B1 cadmium(II) oxide, Ni replacing Cd, in the growth that favours it most | r2SCAN with HSE06 band edges | charge-state +1 formation energy (E_F at the VB maximum) -0.68 eV | charge-state 0 formation energy (E_F at the VB maximum) 0.22 eV
hexagonal Sr2Mg17 (P63/mmc, No. 194) | DFT (r2SCAN) | formation energy per atom -0.05 eV per atom
Cu2BeSnS4 (I-4) | derived from HSE06, and from the study of doping limits (r2SCAN, against HSE06's band edges) | doping-limit window width 0.89 eV
monoclinic Pb3Zr2TiO9 (Cm, No. 8) | DFT (r2SCAN) | largest component of the Pockels tensor 15.3 pm/V | largest EO figure of merit n³r 197 pm/V | largest electro-optic n³r normalised to the permittivity along the field 6.27 pm/V
Ba5Bi3F (I4/mcm) | hybrid DFT (HSE06) | calculated band gap 1.00 eV
cubic PrTi2Al20 (Fd-3m, No. 227) | DFT (r2SCAN) | ε″ (interband, 0.5 eV) 123 | ε″ (interband, 0.75 eV) 152 | ε″ (interband, 1 eV) 107 | ε″ (interband, 1.25 eV) 69 | ε″ (interband, 1.5 eV) 45 | ε″ (interband, 2 eV) 27
hexagonal Al3P2As (P63mc, No. 186) | DFT (r2SCAN) | formation energy per atom -0.70 eV per atom
monoclinic BaLaAlO4 (P21/m, No. 11) | DFT (r2SCAN) | electron effective mass along the c axis 0.68 m_0 | electron effective mass along b 1.2 m_0 | m_e* (⊥ bc) 9.9 m_0
triclinic silver pyrotungstate (Ag2W2O7) (P-1, No. 2), holes | HSE06+SOC | S (600 K, doping 1e+18 cm⁻³) 726 μV/K | S (600 K, doping 1e+19 cm⁻³) 528 μV/K | S (600 K, doping 1e+20 cm⁻³) 330 μV/K | S (600 K, doping 1e+21 cm⁻³) 133 μV/K
Cs2CeAg2Se4 (C2/m) | hybrid DFT (HSE06) | calculated direct band gap 1.45 eV | calculated E_g^SOC 1.07 eV | calculated E_g^dir (with SOC) 1.33 eV
tetragonal lithium scandium oxide (LiScO2) (I41/amd, No. 141), Sc self-interstitial, in the growth that favours it most | r2SCAN with HSE06 band edges (remark: further charges may be stable) | charge-state +3 formation energy (E_F at the VB maximum) -11.55 eV | charge-state +2 formation energy (E_F at the VB maximum) -6.90 eV | charge-state +1 formation energy (E_F at the VB maximum) -1.85 eV
monoclinic Ca2AlTiO5 (Cc, No. 9) | r2SCAN+U | N_v at 300 K 9.8e+20 per cm³ | splitting between the top valence band and the next same-spin band 0.00 eV | E_VBM − E_VBM(opposite spin) 2.99 eV
hexagonal LaPdIn (P-62m, No. 189) | DFT (r2SCAN) | partial DOS of La 5d states at E_F per eV and La atom 1.09 | partial DOS of La 4f states at E_F per eV and La atom 0.16 | partial DOS of Pd 4d states at E_F per eV and Pd atom 0.23 | partial DOS of In 5s states at E_F per eV and In atom 0.048 | partial DOS of In 5p states at E_F per eV and In atom 1.02
tetragonal ZnIn2SnN4 (I-42m, No. 121) | DFT (r2SCAN) | formation energy per atom -0.07 eV per atom
monoclinic Ag2Hg2US6 (C2/m, No. 12) | r2SCAN+rVV10 | calculated direct band gap 0.21 eV | calculated E_g^SOC 0.00 eV
rhombohedral ZnMnF6 (R-3, No. 148), start: r²SCAN | G0W0@r2SCAN | QP gap E_g from r2SCAN-based G0W0 5.59 eV | smallest same-spin direct gap from G0W0 on top of r²SCAN 5.59 eV | spin splitting of the conduction band edge (r2SCAN+G0W0) 0.37 eV | valence band edge spin splitting (G0W0 on r2SCAN) 0.88 eV
rhombohedral BaNiCu2 (11-20) surface (R-3m, No. 166), 8.3 Å film | BLYP | electronic DOS in a window of about ±0.2 eV centered on the Fermi energy 0.597 states/eV per atom
tetragonal Ca2IrBiN (P4/mmm, No. 123) | DFT (r2SCAN) | Bader partial charge averaged over Ca sites 1.43 e | Bader partial charge averaged over Ir sites -0.26 e | Bader partial charge averaged over Bi sites -1.26 e | Bader partial charge averaged over N sites -1.33 e
Y2Sc2Te3Se2S2 (P2/m) | DFT (r2SCAN) | G 18 GPa | Young's modulus E 46 GPa
VSi2/CdSe (0001) contact | r2SCAN with HSE06 band edges (remark: this method failed a lab check: a barrier's change between two contacts on one III–V crystal; this method failed a lab check: a barrier's change between two nitrides or other such compounds on Si or Ge) | n-type SBH -0.343 eV | p-type SBH 1.76 eV
orthorhombic Y2Mg7 (Cmcm, No. 63) | DFT (r2SCAN) | bare conduction-electron plasma energy E_p 3.08 eV | lowest principal unscreened plasma frequency 2.91 eV | lowest plasmon energy ħω_pl 11.10 eV | plasmonic figure of merit −ε′/ε″ at 633 nm 0.86 | solar energy absorption of an opaque layer 29 % | daylight transmittance of a 10 nm film 29 %
triclinic NaSmCl4 (P-1, No. 2) | r2SCAN+rVV10 (remark: 4f levels left out) | energy above hull (E_hull) 24 meV per atom | crystal density 3.46 g/cm3
cubic NH4BPO4F (110) surface (P213, No. 198), top layer H, then H, half a layer of N2O2, 3 H and NH2BPO2F, from the bulk band edges | hybrid DFT (HSE06) | surface IP 8.80 eV
orthorhombic zirconium pentatelluride (ZrTe5) (Cmcm, No. 63), (021) surface plane, top layer half a layer of Te, then half a layer of Te and Te | r2SCAN+rVV10 | Te surface-atom displacement along the outward normal, referenced to the slab center -0.28 Å
monoclinic NbV3S8 (Cm, No. 8), double counting: fixed, bands: pbesol, kelvin: 600 | PBEsol+DMFT at 600 K with a fixed double counting | magnetic-ion contribution to the states at the poorer edge of the DMFT gap (0 if there is no gap or a wide band sets it) 0.00 %
orthorhombic Fe5Co6Si (Immm, No. 71) | DFT (r2SCAN) | G 120 GPa | Young's modulus E 300 GPa
tetragonal calcium magnesium dioxide (CaMgO2) (P4/nmm, No. 129) | DFT (r2SCAN) | min. optical phonon freq. at Γ (imag. as negative) -112.5 cm⁻¹ | mean high-frequency relative permittivity 3.352 | zero-frequency electronic refractive index (directional average) 1.831 | refractive index difference n_e − n_o 0.076
orthorhombic MgBeC2N4 (C222, No. 21) | RPA@r2SCAN (remark: doubtful: it includes the strain energy of another functional's geometry) | mixing enthalpy with respect to I-4m2 BeCN2 and I-4m2 MgCN2 4.113 meV per atom
orthorhombic Hf2Ni2Al (Cmmm, No. 65) | DFT (r2SCAN) | N(E_F) with SOC 0.61 per eV per atom | cohesive energy including spin-orbit coupling 5.49 eV per atom
monoclinic Ga2Se5 (C2/m, No. 12) | DFT (r2SCAN) | formation energy per atom -0.47 eV per atom
monoclinic Y6SbSe5 (C2/m, No. 12) | r2SCAN+rVV10 | Bader partial charge averaged over Y sites 1.69 e | Bader partial charge averaged over Sb sites -1.87 e | Bader partial charge averaged over Se sites -1.66 e
Zn0.625Mg0.375S0.6875Te0.3125–ZnxMg1−xSe (x = 0.6875) heterointerface grown on Zn0.6875Mg0.3125Se(001) | HSE06+SOC | conduction band discontinuity ΔE_c (positive if higher in Zn0.6875Mg0.3125Se) -0.047 eV | valence band discontinuity ΔE_v (positive if higher in Zn0.625Mg0.375S0.6875Te0.3125) 0.338 eV | calculated band gap of Zn0.625Mg0.375S0.6875Te0.3125 2.299 eV | calculated band gap of Zn0.6875Mg0.3125Se 2.590 eV